Calculated properties

Crystal; Symmetry; Theory; Result
NaBa2Cu3As3; P-62m; r2SCAN; "conventional cell volume 214.9 Å³; number of formula units Z 1"
θ-Ni2Si; P63/mmc; r2SCAN; "unit cell volume 63.84 Å³; number of formula units Z 2; volume per atom 10.64 Å³"
Sc2InYN4; P2/m; PBEsol; "unit-cell volume 98.37 Å³; number of formula units Z 1; volume per atom 12.30 Å³"
Ti3GeO8; Pm; PBEsol; "volume of the unit cell 191.6 Å³; number of atoms in the cell 12"
Ti5N6H2; R-3m; r2SCAN; unit-cell volume (hexagonal axes, 39 atoms) 353.3 Å³
TaNb3PN3; Cm; PET-OMAD-S (machine-learned potential); volume of the conventional unit cell (Z = 2) 190.4 Å³
ReNiOs; Ama2; r2SCAN; "cell volume (Z = 4) 156.5 Å³; volume per atom 13.04 Å³"
Ca3Ni2PdPt6; R-3m; r2SCAN; unit-cell volume (hexagonal axes, 36 atoms) 632.2 Å³
YSe2; C2/m; r2SCAN; "unit cell volume 338.2 Å³; number of formula units Z 4"
In4GaAs3Sb2; Cm; r2SCAN; conventional cell volume (20 atoms) 595.1 Å³
CsTlCdCl6; P312; r²SCAN+rVV10; "volume of the conventional unit cell 304.5 Å³; number of formula units Z 1"
RuPt4Pd; P4/mmm; PBEsol; "volume of the conventional unit cell 87.79 Å³; number of formula units Z 1; volume per atom 14.63 Å³"
Cd3BeSSe3; P3m1; r2SCAN; cell volume (Z = 1) 201.3 Å³
Ba2TiSnS6; P4mm; r2SCAN; unit cell volume (10 atoms) 258.2 Å³
In3Se4; R-3m; r²SCAN+D3(BJ); "conventional cell volume (hexagonal axes) 529.1 Å³; number of atoms in the cell 21; volume per atom 25.20 Å³"
YB12; Fm-3m; rSCAN; unit cell volume (52 atoms) 417.8 Å³